DFT results

AgCs2Br2F2 (Cmce) by r²SCAN+rVV10 => b-axis hole effective mass 5.2 m0, hole mass parallel to the c-axis 5.2 m0, a-axis hole mass mh,a 35 m0
BaSiH6 (R-3m) by r2SCAN meta-GGA => m* of holes parallel to the (001) plane 1.2 m0, hole mass parallel to the c-axis 0.72 m0
GeOSe (I212121) by r2SCAN meta-GGA => b-axis hole effective mass 0.88 m0, hole mass parallel to the c-axis 1.1 m0, a-axis hole mass mh,a 1.3 m0
Cd2Cs3Cl4F3 (Imm2) by r²SCAN+rVV10 => hole mass parallel to the c-axis 0.69 m0, a-axis hole mass mh,a 5.7 m0
Na3UTe4 (P2/c) by r²SCAN+rVV10 => effective hole mass mh parallel to [101] 0.87 m0, b-axis hole effective mass 1.1 m0, effective hole mass mh parallel to [10−1] 35 m0
SbAsSe3 (P21/m) by r²SCAN+rVV10 => valence-band hole effective mass at an angle of 15° to c 0.27 m0, b-axis hole effective mass 1.5 m0, hole effective mass mh* at 15° from the (100) normal 1.8 m0
Sc3BiS6 (P21/m) by r2SCAN meta-GGA => effective hole mass 14° away from the [10−1] direction 0.59 m0, b-axis hole effective mass 1.1 m0, effective hole mass 15° away from the [101] direction 2.1 m0
CaY2ZrO6 (R3) by r2SCAN meta-GGA => m* of holes parallel to the (001) plane 6.3 m0, hole mass parallel to the c-axis 8.1 m0
AgVO5As (P21/c) by r²SCAN+U => hole effective mass mh* at 3° from the (100) normal 3.0 m0, b-axis hole effective mass 11 m0, valence-band hole effective mass at an angle of 3° to c 20 m0
BiBaF6 (R-3m) by r2SCAN meta-GGA => m* of holes parallel to the (001) plane 5.6 m0, hole mass parallel to the c-axis 2.2 m0
RbTlSiTe2S (C2/m) by r²SCAN+rVV10 => b-axis hole effective mass 0.24 m0, valence-band hole effective mass at an angle of 4° to a 4.7 m0, hole effective mass at 4 degrees from the direction perpendicular to the ab plane 20 m0
GaKPo2 (I4/mcm) by r²SCAN+rVV10 => m* of holes parallel to the (001) plane 0.47 m0, hole mass parallel to the c-axis 0.86 m0